First-principles data

Calculations on BaSe (Pm-3m) with r2SCAN+rVV10 yield a B/G ratio of 1.96, a longitudinal sound velocity of 3.62 km/s, a shear wave velocity of 2.00 km/s, a mean sound speed of 2.23 km/s, a θ<sub>D</sub> of 211 K and a κ<sub>min</sub> of 0.43 W m⁻¹ K⁻¹. Calculations on the (11-2) surface of SiO2 (C2/c) (ending in O over O) with DFT-r2SCAN yield a perpendicular relaxation of the outermost oxygen atoms away from the slab's central plane of -0.63 Å. With DFT-HSE06, we obtain for Sn<sub>Au</sub>[0] in SnAu<sub>4</sub>Sr (F-43m) (relative to the pure elements, supercell of 24 atoms) (remark: doubtful: it includes the strain energy of another functional's geometry) a formation enthalpy of 0.52 eV. With DFT-r2SCAN, we obtain for F<sub>O</sub>–Vac<sub>Hf</sub> in baddeleyite-type HfO<sub>2</sub> (remark: the host may rearrange around F_O–v_Hf(0); the host may rearrange around F_O–v_Hf(-1)) a (-/0) acceptor level above the valence band of 0.98 eV.